DFT results

rhombohedral trifluoride-type AlF₃(011̄2)–Pt(111) interface / r2SCAN+rVV10 with HSE06 band edges / electron barrier 2.60 eV
orthorhombic Co₅La₁₂Sn (Immm, orthorhombic) / r2SCAN / net magnetic moment 0.00 μB/atom
TiIrCo2 (P4/mmm), on the lattice of TiIrPt2 / SCAN / density of states within about 0.2 eV of the Fermi level 0.494 states/eV per atom / mean Fermi velocity 3.203 10⁵ m/s / spin polarisation near the Fermi level -54.22 % / largest spin moment on one atom 1.692 μB
L10 AuCu (P4/mmm), -1.6% uniaxial strain along [001] / PBEsol (remark: doubtful) / mean Fermi velocity 9.364 10⁵ m/s
C20H30Se (C2) / r2SCAN+rVV10 shifted to the HSE06 gap / onset of direct absorption at 1 per μm 4.80 eV / calculated onset above band gap 0.03 eV / onset of direct absorption at 10 per μm 4.87 eV / direct absorption at 589 nm 0.00 per μm / efficiency of an ideal solar cell 0.5 μm thick by direct absorption 0.0 %
monoclinic InTe (Cm, monoclinic) / HSE06+D3 / highest zone-centre vibration of the computed cell 207.0 cm⁻¹
NiPd14Zn (Amm2) / r2SCAN / states at the Fermi level per eV per atom of its element (Ni 3d) 0.69 / states at the Fermi level per eV per atom of its element (Pd 4d) 1.03 / states at the Fermi level per eV per atom of its element (Zn 3d) 0.007
orthorhombic Ag₃Mg₃Sc₄ (Pmm2, orthorhombic) / r2SCAN / volume 21.1 Å³/atom
rhombohedral NaPrS₂ (R3̄m, rhombohedral) / r2SCAN / electron density of states mass 1.3 m_e / effective density of conduction states at 300 K 3.9e+19 per cm³ / distance to the next conduction band 2.54 eV / hole mass 1.5 m_e / hole density of states mass 4.1 m_e / effective density of valence states at 300 K 2.1e+20 per cm³
triclinic GeSi₁₅(1 1 3) slab (P1̄, triclinic), GeSi₁₅-terminated, with GeSi₁₅ beneath, from the bulk band edges / HSE06 / surface ionization energy 5.24 eV
tetragonal CaNiRhSi₂(1 0 0) slab (I4̄m2, tetragonal), 4.0 Å thick layer / HSE06 (remark: doubtful: it includes the strain energy of another functional's geometry) / surface energy 1.49 J/m2
Zr2GeTiO8 (I-4), on the lattice of Zr2GeSiO8 / HSE06+BSE / binding energy of the lowest direct exciton 0.675 eV / energy of the lowest bright exciton 4.669 eV / refractive index at 589 nm with excitons 2.300